We ran r2SCAN+rVV10 on NaTlUSe3 (P21/m) and found that its computed whole band gap of the insulating spin is 1.93 eV. When NaPbCu₂Cl₆ (No. 1) is calculated with r2SCAN+U+rVV10, the computed whole band gap of the insulating spin is 3.28 eV. When Ba₂MnReO₆ (No. 225) is calculated with r2SCAN+U, the computed whole band gap of the insulating spin is 1.52 eV. We ran r2SCAN on Ba₄LuRe₂O₁₂ (No. 166) and found that its computed whole band gap of the insulating spin is 2.74 eV. When Na₃Cr₂ZrTe₆ (No. 12) is calculated with r2SCAN+rVV10, the computed whole band gap of the insulating spin is 1.00 eV. We ran r2SCAN on CeEuV₂O₈ (No. 119) and found that its computed whole band gap of the insulating spin is 3.50 eV. We ran r2SCAN on NaMg(CO₃)₂ (No. 148) and found that its computed whole band gap of the insulating spin is 6.57 eV. When LiPuZrS₄ (No. 74) is calculated with r2SCAN, the computed whole band gap of the insulating spin is 1.93 eV.